[r²SCAN] Sc4RhAu2Zn (space group R-3m): shortest Sc–Rh distance = 2.77 Å, shortest Sc–Au distance = 2.82 Å, shortest Sc–Zn distance = 2.93 Å
[r²SCAN] LiNiU2S5 (space group Cmc21, No. 36): shortest Ni–S distance = 2.18 Å, shortest Li–S distance = 2.50 Å, shortest U–S distance = 2.78 Å
[r2SCAN+rVV10] Lu(NO3)(OH)2 (space group P21): shortest H–O distance = 0.97 Å, shortest N–O distance = 1.21 Å, shortest Lu–O distance = 2.26 Å
[r²SCAN] Hf2Zr3N4 (space group P-3m1): shortest Hf–N distance = 2.24 Å, shortest Zr–N distance = 2.32 Å